P63/mmc Ti3AlC2(0001) on Imma BaPbO3(110) by r²SCAN+rVV10 (remark: this method failed a lab check: work of separation) => work of separation per unit area 4.69 J/m2